DFT results

1. Ti2Pt2SnSi (Pm), Si vacancy, site 1a at 0.25 0 0.24, in the growth that favours it most: r2SCAN with HSE06 band edges (remark: further charges may be stable) E_form (EF at midgap) 3.04 eV
2. orthorhombic ordered Hg₀.₅Cd₀.₅S (Pmn2₁), Cd monovacancy, growth conditions giving the lowest defect formation energy: r2SCAN+rVV10 with HSE06 band edges E_form (EF at midgap) 1.77 eV
3. monoclinic PdSe₂O₅ (C2/c), O-site C, 8f position, fractional coordinates 0.13, 0.23, 0.51, with the compound's decomposition products as reservoirs: r2SCAN+rVV10 with HSE06 band edges (remark: further charges may be stable) E_form (EF at midgap) 4.30 eV
4. rhombohedral In₂(CN₂)₃ (R3̄c), native N interstitial, in equilibrium with the competing phases the host would decompose into: r2SCAN with HSE06 band edges (remark: further charges may be stable) E_form (EF at midgap) 3.59 eV
5. HgCd3Se4 (P-43m), La on Hg's site, in the growth that favours it most: r2SCAN+rVV10 with HSE06 band edges (remark: further charges may be stable) E_form (EF at midgap) 1.05 eV
6. BiInS3 (Pnma), interstitial H, in the growth that favours it most: r2SCAN+rVV10 with HSE06 band edges (remark: further charges may be stable) E_form (EF at midgap) 0.63 eV
7. tetragonal MgHgCd₂Se₄ (I4̄2m), Se-site F, growth conditions giving the lowest defect formation energy: r2SCAN+rVV10 with HSE06 band edges E_form (EF at midgap) 1.67 eV
8. marcasite-type FeP₂ (Pnnm), P-site O, growth conditions giving the lowest defect formation energy: r2SCAN with HSE06 band edges E_form (EF at midgap) 2.61 eV
9. CoP2 (P21/c), interstitial H, in the growth that favours it most: r2SCAN with HSE06 band edges E_form (EF at midgap) 1.46 eV
10. cubic ordered GaSb₀.₁₂₅As₀.₈₇₅ (F4̄3m), Sb-site C, growth conditions giving the lowest defect formation energy: r2SCAN with HSE06 band edges E_form (EF at midgap) 1.07 eV
11. monoclinic Ba₂Cu₂Cd₂S₅ (C2/m), H interstitial defect, growth conditions giving the lowest defect formation energy: r2SCAN with HSE06 band edges E_form (EF at midgap) 1.52 eV
12. ScAsS3 (Pnma), S vacancy, site 4c at 0.3 0.25 0.21, in the growth that favours it most: r2SCAN+rVV10 with HSE06 band edges E_form (EF at midgap) 1.19 eV
13. BiMg2O2(PO4) (Pnma), O vacancy, site 8d at 0.0 0.5 0.83, in the growth that favours it most: r2SCAN with HSE06 band edges (remark: further charges may be stable) E_form (EF at midgap) 1.69 eV
14. kesterite Ag₂ZnSnTe₄, Zn-site Li, growth conditions giving the lowest defect formation energy: r2SCAN+rVV10 with HSE06 band edges E_form (EF at midgap) 0.16 eV
15. SrLaGa3O7 (Cmm2), Zr on La's site, in the growth that favours it most: r2SCAN with HSE06 band edges E_form (EF at midgap) 0.50 eV
16. ScSe2 (C2/m), As on Se's site, site 4i at 0.46 0 0.79, in the growth that favours it most: r2SCAN with HSE06 band edges E_form (EF at midgap) 1.75 eV
17. tetragonal LiTlS (P4/nmm), Tl-site Pb, growth conditions giving the lowest defect formation energy: r2SCAN+rVV10 with HSE06 band edges E_form (EF at midgap) 0.02 eV
18. orthorhombic TbErAg₂Se₄ (Cmm2), H interstitial defect, growth conditions giving the lowest defect formation energy: r2SCAN with HSE06 band edges (remark: further charges may be stable) E_form (EF at midgap) 1.97 eV
19. monoclinic KSb (P2₁/c), Sb-site C, Wyck. 4e, frac. coords 0.32 0.6 0.29, defect's lowest-energy growth limit: r2SCAN+rVV10 with HSE06 band edges E_form (EF at midgap) 3.70 eV
20. AgGaS2 (Pna21), interstitial Ag, in the growth that favours it most: r2SCAN with HSE06 band edges E_form (EF at midgap) 1.04 eV
21. tetragonal Be₂GeSiAs₄ (I4̄), Be monovacancy, 2a (0, 0, 0), allowed μi giving the lowest defect ΔHf: r2SCAN with HSE06 band edges (remark: further charges may be stable) E_form (EF at midgap) 1.74 eV
22. orthorhombic K₃Na₂SnP₃ (Cmce), P monovacancy, Wyckoff position 16g (0.16, 0.22, 0.6), chemical potential limit giving the lowest defect formation energy: r2SCAN+rVV10 with HSE06 band edges (remark: further charges may be stable) E_form (EF at midgap) 0.51 eV
23. rhombohedral ordered Ba₀.₅Sr₀.₅O (R3̄m), O monovacancy, growth conditions giving the lowest defect formation energy: r2SCAN with HSE06 band edges (remark: further charges may be stable) E_form (EF at midgap) -1.33 eV
24. monoclinic Sb₂S₃ (C2/m), S monovacancy, most favourable growth environment for this defect, position 4i, (x, y, z) = (0.43, 0, 0.15): r2SCAN+rVV10 with HSE06 band edges (remark: further charges may be stable) E_form (EF at midgap) 0.69 eV
25. tetragonal Cs₃ZnH₅ (I4/mcm), native H interstitial, in equilibrium with the competing phases the host would decompose into: r2SCAN with HSE06 band edges E_form (EF at midgap) 1.19 eV
26. X2-Y₂SiO₅ (C2/c), Si-site Al, growth conditions giving the lowest defect formation energy: r2SCAN with HSE06 band edges E_form (EF at midgap) -0.01 eV
27. orthorhombic Sr₃P₄ (Fdd2), P-site S, 16b lattice site, (x, y, z) = (0.09, 0.17, 0.99), growth limit where this defect forms most easily: r2SCAN+rVV10 with HSE06 band edges E_form (EF at midgap) 1.19 eV
28. triclinic CuZn₃InS₅ (P1), S monovacancy, 1a (0.37, 0.2, 0.4), allowed μi giving the lowest defect ΔHf: r2SCAN with HSE06 band edges (remark: further charges may be stable) E_form (EF at midgap) 2.48 eV
29. tetragonal Mg₂HgZnS₄ (I4̄2m), S monovacancy, growth conditions giving the lowest defect formation energy: r2SCAN with HSE06 band edges (remark: further charges may be stable) E_form (EF at midgap) 2.15 eV
30. monoclinic SrBiO₃ (P2₁/c), O monovacancy, defect on 4e at 0.23, 0.69, 0.45, at the chemical potentials of the phases the host would decompose to: r2SCAN with HSE06 band edges (remark: further charges may be stable) E_form (EF at midgap) 1.08 eV
31. monoclinic Cu₂CdSnTeSe₃ (Cm), Sn-site Al, growth conditions giving the lowest defect formation energy: r2SCAN+rVV10 with HSE06 band edges E_form (EF at midgap) 0.43 eV
32. 4H-GaSe, Se-site As, Wyckoff 2b, x = 1/3, y = 2/3, z = 0.61, at the chemical potential limit most favourable to the defect: r2SCAN+rVV10 with HSE06 band edges E_form (EF at midgap) 0.47 eV